At the DFT-r2SCAN level, cubic Ga2NV3 (#213) shows a plasma frequency of 1.35 eV, a square root of the mean-square Fermi velocity of 1.45 ×10⁵ m/s and an interconnect figure of merit ρλ of 43.0 ×10⁻¹⁶ Ω m².

According to DFT-r2SCAN, monoclinic AuLa3Sn3 (#12) has a plasma frequency of 1.63 eV, a square root of the mean-square Fermi velocity of 2.70 ×10⁵ m/s, an interconnect figure of merit ρλ of 54.0 ×10⁻¹⁶ Ω m², a plasma frequency along the direction where it is lowest of 1.32 eV, an ωp,max of 1.92 eV and a product of bulk resistivity and mean free path (ρ0λ) along the optimal axis of 40.2 ×10⁻¹⁶ Ω m².

At the DFT-r2SCAN level, ScHf5 (P-62m) shows a plasma frequency of 3.39 eV, a square root of the mean-square Fermi velocity of 4.06 ×10⁵ m/s, an interconnect figure of merit ρλ of 18.5 ×10⁻¹⁶ Ω m², a plasma frequency along the direction where it is lowest of 3.08 eV, an ωp,max of 3.53 eV and a product of bulk resistivity and mean free path (ρ0λ) along the optimal axis of 18.1 ×10⁻¹⁶ Ω m².

At the DFT-r2SCAN level, Sc3S4 (I4/mmm) shows a plasma frequency of 3.65 eV, a square root of the mean-square Fermi velocity of 6.17 ×10⁵ m/s, an interconnect figure of merit ρλ of 23.1 ×10⁻¹⁶ Ω m², a plasma frequency along the direction where it is lowest of 3.14 eV, an ωp,max of 3.88 eV and a product of bulk resistivity and mean free path (ρ0λ) along the optimal axis of 21.3 ×10⁻¹⁶ Ω m².

At the DFT-r2SCAN level, orthorhombic SiV2 (#62) shows a plasma frequency of 3.24 eV, a square root of the mean-square Fermi velocity of 3.24 ×10⁵ m/s, an interconnect figure of merit ρλ of 15.8 ×10⁻¹⁶ Ω m², a plasma frequency along the direction where it is lowest of 2.80 eV, an ωp,max of 3.65 eV and a product of bulk resistivity and mean free path (ρ0λ) along the optimal axis of 12.8 ×10⁻¹⁶ Ω m².

According to DFT-r2SCAN, monoclinic Ca3Pt3Si (#12) has a plasma frequency of 3.35 eV, a square root of the mean-square Fermi velocity of 4.93 ×10⁵ m/s, an interconnect figure of merit ρλ of 23.7 ×10⁻¹⁶ Ω m², a plasma frequency along the direction where it is lowest of 2.27 eV, an ωp,max of 4.09 eV and a product of bulk resistivity and mean free path (ρ0λ) along the optimal axis of 17.2 ×10⁻¹⁶ Ω m².

According to DFT-r2SCAN, tetragonal Cu2NiSc (#119) has a plasma frequency of 4.47 eV, a square root of the mean-square Fermi velocity of 5.06 ×10⁵ m/s and an interconnect figure of merit ρλ of 13.5 ×10⁻¹⁶ Ω m².

According to r²SCAN+rVV10, orthorhombic Bi3LaSn2 (#26) has a plasma frequency of 1.71 eV, a square root of the mean-square Fermi velocity of 4.11 ×10⁵ m/s, an interconnect figure of merit ρλ of 73.6 ×10⁻¹⁶ Ω m², a plasma frequency along the direction where it is lowest of 1.41 eV, an ωp,max of 1.95 eV and a product of bulk resistivity and mean free path (ρ0λ) along the optimal axis of 51.7 ×10⁻¹⁶ Ω m².

At the DFT-r2SCAN level, rhombohedral Al3Pd4Zn (#166) shows a plasma frequency of 7.58 eV, a square root of the mean-square Fermi velocity of 9.89 ×10⁵ m/s, an interconnect figure of merit ρλ of 8.86 ×10⁻¹⁶ Ω m², a plasma frequency along the direction where it is lowest of 7.04 eV, an ωp,max of 7.83 eV and a product of bulk resistivity and mean free path (ρ0λ) along the optimal axis of 8.37 ×10⁻¹⁶ Ω m².

At the r²SCAN+rVV10 level, hexagonal Pd2SbTe2 (#194) shows a plasma frequency of 4.62 eV, a square root of the mean-square Fermi velocity of 6.70 ×10⁵ m/s, an interconnect figure of merit ρλ of 16.1 ×10⁻¹⁶ Ω m², a plasma frequency along the direction where it is lowest of 4.56 eV, an ωp,max of 4.74 eV and a product of bulk resistivity and mean free path (ρ0λ) along the optimal axis of 15.4 ×10⁻¹⁶ Ω m².

At the DFT-r2SCAN level, orthorhombic BaGa3Ni5 (#63) shows a plasma frequency of 2.79 eV, a square root of the mean-square Fermi velocity of 3.25 ×10⁵ m/s, an interconnect figure of merit ρλ of 22.2 ×10⁻¹⁶ Ω m², a plasma frequency along the direction where it is lowest of 2.29 eV, an ωp,max of 3.30 eV and a product of bulk resistivity and mean free path (ρ0λ) along the optimal axis of 15.6 ×10⁻¹⁶ Ω m².

At the DFT-r2SCAN level, Ca2Ag3Zn4In (P-4m2) shows a plasma frequency of 5.65 eV, a square root of the mean-square Fermi velocity of 7.32 ×10⁵ m/s, an interconnect figure of merit ρλ of 12.2 ×10⁻¹⁶ Ω m², a plasma frequency along the direction where it is lowest of 3.88 eV, an ωp,max of 6.36 eV and a product of bulk resistivity and mean free path (ρ0λ) along the optimal axis of 9.84 ×10⁻¹⁶ Ω m².

According to r²SCAN+rVV10, orthorhombic ordered BaTe0.5Se1.5 (#71) has a plasma frequency of 3.73 eV, a square root of the mean-square Fermi velocity of 10.8 ×10⁵ m/s, an interconnect figure of merit ρλ of 46.4 ×10⁻¹⁶ Ω m², a plasma frequency along the direction where it is lowest of 0.16 eV, an ωp,max of 6.22 eV and a product of bulk resistivity and mean free path (ρ0λ) along the optimal axis of 19.1 ×10⁻¹⁶ Ω m².

According to DFT-r2SCAN, orthorhombic Rh2RuV3 (#65) has a plasma frequency of 3.64 eV, a square root of the mean-square Fermi velocity of 2.81 ×10⁵ m/s, an interconnect figure of merit ρλ of 11.9 ×10⁻¹⁶ Ω m², a plasma frequency along the direction where it is lowest of 3.09 eV, an ωp,max of 4.40 eV and a product of bulk resistivity and mean free path (ρ0λ) along the optimal axis of 7.99 ×10⁻¹⁶ Ω m².

According to DFT-r2SCAN, tetragonal BaPt3Si (#99) has a plasma frequency of 3.42 eV, a square root of the mean-square Fermi velocity of 7.16 ×10⁵ m/s, an interconnect figure of merit ρλ of 33.8 ×10⁻¹⁶ Ω m², a plasma frequency along the direction where it is lowest of 3.32 eV, an ωp,max of 3.62 eV and a product of bulk resistivity and mean free path (ρ0λ) along the optimal axis of 30.1 ×10⁻¹⁶ Ω m².

At the DFT-r2SCAN level, cubic Fe4MoNi (#216) shows a plasma frequency of 3.37 eV, a square root of the mean-square Fermi velocity of 2.57 ×10⁵ m/s, an interconnect figure of merit ρλ of 12.5 ×10⁻¹⁶ Ω m² and a degree of transport spin polarisation of -30 %.

At the DFT-r2SCAN level, monoclinic Ag2Ca2Zn3 (#12) shows a plasma frequency of 5.20 eV, a square root of the mean-square Fermi velocity of 6.80 ×10⁵ m/s, an interconnect figure of merit ρλ of 13.4 ×10⁻¹⁶ Ω m², a plasma frequency along the direction where it is lowest of 4.15 eV, an ωp,max of 6.01 eV and a product of bulk resistivity and mean free path (ρ0λ) along the optimal axis of 10.6 ×10⁻¹⁶ Ω m².

At the DFT-r2SCAN level, trigonal Rh3ScZn2 (#164) shows a plasma frequency of 4.42 eV, a square root of the mean-square Fermi velocity of 5.21 ×10⁵ m/s, an interconnect figure of merit ρλ of 13.7 ×10⁻¹⁶ Ω m², a plasma frequency along the direction where it is lowest of 3.82 eV, an ωp,max of 4.69 eV and a product of bulk resistivity and mean free path (ρ0λ) along the optimal axis of 12.3 ×10⁻¹⁶ Ω m².

According to DFT-r2SCAN, orthorhombic CuNNb3 (#63) has a plasma frequency of 3.08 eV, a square root of the mean-square Fermi velocity of 2.85 ×10⁵ m/s, an interconnect figure of merit ρλ of 15.7 ×10⁻¹⁶ Ω m², a plasma frequency along the direction where it is lowest of 2.74 eV, an ωp,max of 3.51 eV and a product of bulk resistivity and mean free path (ρ0λ) along the optimal axis of 12.3 ×10⁻¹⁶ Ω m².

At the DFT-r2SCAN level, cubic Mo3NRu2 (#213) shows a plasma frequency of 2.25 eV, a square root of the mean-square Fermi velocity of 1.68 ×10⁵ m/s and an interconnect figure of merit ρλ of 17.3 ×10⁻¹⁶ Ω m².

According to DFT-r2SCAN, trigonal As2NiTa (#164) has a plasma frequency of 5.15 eV, a square root of the mean-square Fermi velocity of 5.72 ×10⁵ m/s, an interconnect figure of merit ρλ of 11.1 ×10⁻¹⁶ Ω m², a plasma frequency along the direction where it is lowest of 4.84 eV, an ωp,max of 5.74 eV and a product of bulk resistivity and mean free path (ρ0λ) along the optimal axis of 9.30 ×10⁻¹⁶ Ω m².

At the DFT-r2SCAN level, MnRh4Al3 (Pmmm) shows a plasma frequency of 3.72 eV, a square root of the mean-square Fermi velocity of 6.03 ×10⁵ m/s, an interconnect figure of merit ρλ of 23.7 ×10⁻¹⁶ Ω m², a plasma frequency along the direction where it is lowest of 3.52 eV, an ωp,max of 3.88 eV and a product of bulk resistivity and mean free path (ρ0λ) along the optimal axis of 20.3 ×10⁻¹⁶ Ω m².

At the DFT-r2SCAN level, tetragonal CoRh2 (#129) shows a plasma frequency of 6.47 eV, a square root of the mean-square Fermi velocity of 4.32 ×10⁵ m/s, an interconnect figure of merit ρλ of 5.74 ×10⁻¹⁶ Ω m², a plasma frequency along the direction where it is lowest of 4.89 eV, an ωp,max of 7.13 eV and a product of bulk resistivity and mean free path (ρ0λ) along the optimal axis of 4.70 ×10⁻¹⁶ Ω m².

At the DFT-r2SCAN level, tetragonal InIrLa5 (#123) shows a plasma frequency of 2.28 eV, a square root of the mean-square Fermi velocity of 2.39 ×10⁵ m/s, an interconnect figure of merit ρλ of 25.2 ×10⁻¹⁶ Ω m², a plasma frequency along the direction where it is lowest of 1.71 eV, an ωp,max of 2.51 eV and a product of bulk resistivity and mean free path (ρ0λ) along the optimal axis of 21.4 ×10⁻¹⁶ Ω m².

At the DFT-r2SCAN level, orthorhombic SnSr (#63) shows a plasma frequency of 1.98 eV, a square root of the mean-square Fermi velocity of 3.63 ×10⁵ m/s, an interconnect figure of merit ρλ of 49.8 ×10⁻¹⁶ Ω m², a plasma frequency along the direction where it is lowest of 1.55 eV, an ωp,max of 2.45 eV and a product of bulk resistivity and mean free path (ρ0λ) along the optimal axis of 37.1 ×10⁻¹⁶ Ω m².

According to r²SCAN+rVV10, tetragonal Au3PdSb4Sr2 (#115) has a plasma frequency of 3.75 eV, a square root of the mean-square Fermi velocity of 6.50 ×10⁵ m/s, an interconnect figure of merit ρλ of 25.3 ×10⁻¹⁶ Ω m², a plasma frequency along the direction where it is lowest of 3.19 eV, an ωp,max of 4.00 eV and a product of bulk resistivity and mean free path (ρ0λ) along the optimal axis of 22.7 ×10⁻¹⁶ Ω m².

At the r²SCAN+rVV10 level, monoclinic Mn2Se6V (#12) shows a plasma frequency of 1.95 eV, a square root of the mean-square Fermi velocity of 3.07 ×10⁵ m/s, an interconnect figure of merit ρλ of 43.1 ×10⁻¹⁶ Ω m², a plasma frequency along the direction where it is lowest of 1.15 eV, an ωp,max of 2.31 eV and a product of bulk resistivity and mean free path (ρ0λ) along the optimal axis of 30.4 ×10⁻¹⁶ Ω m².

At the r²SCAN+U level, CsV3F9 (P6/mmm) shows a plasma frequency of 1.15 eV, a square root of the mean-square Fermi velocity of 1.53 ×10⁵ m/s, an interconnect figure of merit ρλ of 65.9 ×10⁻¹⁶ Ω m², a plasma frequency along the direction where it is lowest of 0.64 eV, an ωp,max of 1.76 eV and a product of bulk resistivity and mean free path (ρ0λ) along the optimal axis of 28.7 ×10⁻¹⁶ Ω m².

At the DFT-r2SCAN level, orthorhombic RuTaZr (#63) shows a plasma frequency of 4.53 eV, a square root of the mean-square Fermi velocity of 5.91 ×10⁵ m/s, an interconnect figure of merit ρλ of 14.8 ×10⁻¹⁶ Ω m², a plasma frequency along the direction where it is lowest of 3.10 eV, an ωp,max of 5.36 eV and a product of bulk resistivity and mean free path (ρ0λ) along the optimal axis of 10.9 ×10⁻¹⁶ Ω m².

At the DFT-r2SCAN level, LaMnNi2 (R-3m) shows a plasma frequency of 3.10 eV, a square root of the mean-square Fermi velocity of 3.46 ×10⁵ m/s, an interconnect figure of merit ρλ of 18.8 ×10⁻¹⁶ Ω m², a plasma frequency along the direction where it is lowest of 2.44 eV, an ωp,max of 3.38 eV and a product of bulk resistivity and mean free path (ρ0λ) along the optimal axis of 16.1 ×10⁻¹⁶ Ω m².

At the DFT-r2SCAN level, hexagonal Ca2MgRh3 (#194) shows a plasma frequency of 3.62 eV, a square root of the mean-square Fermi velocity of 4.34 ×10⁵ m/s, an interconnect figure of merit ρλ of 18.3 ×10⁻¹⁶ Ω m², a plasma frequency along the direction where it is lowest of 1.66 eV, an ωp,max of 4.28 eV and a product of bulk resistivity and mean free path (ρ0λ) along the optimal axis of 13.5 ×10⁻¹⁶ Ω m².

According to DFT-r2SCAN, tetragonal CuGe3Pd4Sr2 (#115) has a plasma frequency of 4.63 eV, a square root of the mean-square Fermi velocity of 5.86 ×10⁵ m/s, an interconnect figure of merit ρλ of 13.8 ×10⁻¹⁶ Ω m², a plasma frequency along the direction where it is lowest of 3.33 eV, an ωp,max of 5.16 eV and a product of bulk resistivity and mean free path (ρ0λ) along the optimal axis of 11.1 ×10⁻¹⁶ Ω m².